AlY5Si6O21 (P1) by PBE0 -> magnetic moment 0.00 μB/formula unit
Pt8Mn (I4/mmm) by r²SCAN -> net magnetic moment 5.56 μB per formula unit
Cu2SnSiF12 (P-1) by B3PW91 (remark: another spin order may be lower) -> net moment 2.00 μB/formula unit
TiMo2HfO8 (P2/m) by GGA-PBEsol (remark: another spin order may be lower) -> magnetic moment per formula unit 3.99 μB
GeNb2S4 (Pmma) by r²SCAN+rVV10 -> total spin moment per formula unit 0.00 μB
Mg2LuN2 (P-3m1) by r²SCAN+rVV10 -> net moment per formula unit 0.00 μB
Pt4KGe12 (Im-3) by r²SCAN -> magnetic moment 0.00 μB per formula unit
Cr2Zr2HfN5 (C2/m) by HSE (remark: another spin order may be lower) -> total spin moment per formula unit 5.34 μB
α-Li2O by r²SCAN -> total spin moment per formula unit 0.00 μB
Ir2La3C2I2 (Immm) by r²SCAN+rVV10 -> magnetic moment 0.00 μB per formula unit
MnVRb2F6 (Fm-3m) by r²SCAN+SOC -> magnetic moment per formula unit 2.0 μB
TbKTe4 (P4/nbm) by GGA-PBEsol (remark: 4f moments left out) -> net magnetic moment per formula unit 0.00 μB
calcite-type VBO3 by r²SCAN+U+rVV10 -> total spin moment 2.0 μB per formula unit
MgCa4Te5 (R-3m) by r²SCAN+rVV10 -> net magnetic moment 0.00 μB per formula unit
NaCdZn2AlSe5 (P212121) by r²SCAN -> magnetic moment per formula unit 0.00 μB
InNi2Co (I-4m2) by r²SCAN+rVV10 (remark: another spin order may be lower) -> total spin moment 2.50 μB per formula unit